Formula; Space group; Method; Entropy at 298.15 K [J/(mol K)]
MgBeSe2; P3m1; DFT (PBEsol); 113.68